Simulation summary

Crystal & Space group & Method & Result \\
\hline
La$_8$NiRh$_5$ & I$\bar{4}$ & DFT (r2SCAN) & occupation n_5d per La atom 2.1; La 5d-band center vs. E$_F$ (occupied states) -2.02 eV; occupation n_4f per La atom 0.2; La 4f-band center vs. E$_F$ (occupied states) -1.86 eV; occupation n_3d per Ni atom 8.9; Ni 3d-band center vs. E$_F$ (occupied states) -1.69 eV \\
Sc$_4$PdAgGa$_2$ & R$\bar{3}$m & DFT (r2SCAN) & occupation n_3d per Sc atom 1.8; Sc 3d-band center vs. E$_F$ (occupied states) -1.95 eV; occupation n_4d per Pd atom 9.3; Pd 4d-band center vs. E$_F$ (occupied states) -3.50 eV; occupation n_4d per Ag atom 9.7; Ag 4d-band center vs. E$_F$ (occupied states) -5.35 eV \\
SrYRh$_2$In$_4$ & Amm2 & DFT (r2SCAN) & occupation n_4d per Y atom 1.9; Y 4d-band center vs. E$_F$ (occupied states) -2.36 eV; occupation n_4d per Rh atom 8.6; Rh 4d-band center vs. E$_F$ (occupied states) -2.11 eV; occupation n_5s per In atom 1.1; In 5s-band center vs. E$_F$ (occupied states) -5.90 eV \\
Ac$_2$GeMoO$_8$ & I$\bar{4}$ & DFT (r2SCAN) & occupation n_6d per Ac atom 1.0; DOS-weighted average of E − E$_{VBM}$ over occupied Ac 6d states -2.89 eV; occupation n_5f per Ac atom 0.4; DOS-weighted average of E − E$_{VBM}$ over occupied Ac 5f states -2.34 eV; occupation n_4s per Ge atom 0.6; DOS-weighted average of E − E$_{VBM}$ over occupied Ge 4s states -5.91 eV \\
MgCrRh$_4$In$_2$ & P4/mmm & DFT (r2SCAN) & occupation n_5p per In atom 2.3; In 5p-band center vs. E$_F$ (occupied states) -3.53 eV \\
Ca$_3$Pd$_6$PtB$_2$ & R$\bar{3}$m & DFT (r2SCAN) & occupation n_4d per Pd atom 9.3; Pd 4d-band center vs. E$_F$ (occupied states) -3.60 eV; occupation n_5d per Pt atom 9.3; Pt 5d-band center vs. E$_F$ (occupied states) -2.69 eV; occupation n_2p per B atom 2.4; B 2p-band center vs. E$_F$ (occupied states) -4.61 eV \\
Ba$_4$CaZr$_5$O$_{15}$ & Cmmm & DFT (r2SCAN) & occupation n_5p per Ba atom 5.9; DOS-weighted average of E − E$_{VBM}$ over occupied Ba 5p states -10.71 eV; occupation n_4d per Zr atom 1.8; DOS-weighted average of E − E$_{VBM}$ over occupied Zr 4d states -2.82 eV; occupation n_2p per O atom 5.1; DOS-weighted average of E − E$_{VBM}$ over occupied O 2p states -1.74 eV \\
Ba$_2$CmO$_4$ & Pbam & DFT (r2SCAN) & occupation n_5p per Ba atom 5.9; DOS-weighted average of E − E$_{VBM}$ over occupied Ba 5p states -11.50 eV; number of electrons in occupied 6d states per curium atom 1.4; mean energy of filled Cm 6d states referenced to the top of the valence band -2.76 eV; number of electrons in occupied 5f states per curium atom 6.9; mean energy of filled Cm 5f states referenced to the top of the valence band -1.79 eV \\
Ca$_3$ZnAl$_4$O$_{10}$ & Pca2$_1$ & DFT (r2SCAN) & occupation n_3d per Zn atom 9.9; DOS-weighted average of E − E$_{VBM}$ over occupied Zn 3d states -3.96 eV; occupation n_3p per Al atom 0.7; DOS-weighted average of E − E$_{VBM}$ over occupied Al 3p states -3.26 eV; occupation n_2p per O atom 5.3; DOS-weighted average of E − E$_{VBM}$ over occupied O 2p states -2.16 eV \\
SrCaZr2O6 & Cmmm & DFT (r2SCAN) & occupation n_4d per Zr atom 1.8; DOS-weighted average of E − E$_{VBM}$ over occupied Zr 4d states -2.84 eV; occupation n_2p per O atom 5.1; DOS-weighted average of E − E$_{VBM}$ over occupied O 2p states -1.73 eV \\
YAu$_2$Al$_2$ & P4/nmm & DFT (r2SCAN) & occupation n_4d per Y atom 2.1; Y 4d-band center vs. E$_F$ (occupied states) -2.25 eV; occupation n_5d per Au atom 9.6; Au 5d-band center vs. E$_F$ (occupied states) -5.64 eV; occupation n_3p per Al atom 2.5; Al 3p-band center vs. E$_F$ (occupied states) -3.38 eV \\
Mg$_6$AlSn & P4/mmm & DFT (r2SCAN) & occupation n_3p per Al atom 3.5; Al 3p-band center vs. E$_F$ (occupied states) -2.39 eV; occupation n_5s per Sn atom 1.8; Sn 5s-band center vs. E$_F$ (occupied states) -7.45 eV; occupation n_5p per Sn atom 4.2; Sn 5p-band center vs. E$_F$ (occupied states) -2.70 eV \\
SrCuNpSe$_4$ & P2$_1$/m & DFT (r2SCAN) & occupation n_3d per Cu atom 9.6; Cu 3d-band center vs. E$_F$ (occupied states) -2.43 eV; occupation n_6d per Np atom 2.1; occupation n_5f per Np atom 4.1; Np 5f-band center vs. E$_F$ (occupied states) -0.69 eV; occupation n_4p per Se atom 4.7 \\
Y$_2$OS & P4/nmm & DFT (r2SCAN) & occupation n_4d per Y atom 1.7; Y 4d-band center vs. E$_F$ (occupied states) -3.38 eV; occupation n_2p per O atom 4.9; O 2p-band center vs. E$_F$ (occupied states) -5.29 eV; occupation n_3p per S atom 4.6; S 3p-band center vs. E$_F$ (occupied states) -5.24 eV \\
Bi3InO7 & C2221 & DFT (r2SCAN) & occupation n_6s per Bi atom 1.6; DOS-weighted average of E − E$_{VBM}$ over occupied Bi 6s states -9.05 eV; occupation n_6p per Bi atom 1.3; DOS-weighted average of E − E$_{VBM}$ over occupied Bi 6p states -4.43 eV; occupation n_5s per In atom 0.5; DOS-weighted average of E − E$_{VBM}$ over occupied In 5s states -5.48 eV \\
Mn$_3$Cu$_4$Ge$_2$ & P$\bar{6}$2m & DFT (r2SCAN) & occupation n_3d per Mn atom 5.7; Mn 3d-band center vs. E$_F$ (occupied states) -3.04 eV; occupation n_3d per Cu atom 9.7; Cu 3d-band center vs. E$_F$ (occupied states) -3.29 eV; occupation n_4s per Ge atom 1.5; Ge 4s-band center vs. E$_F$ (occupied states) -9.45 eV \\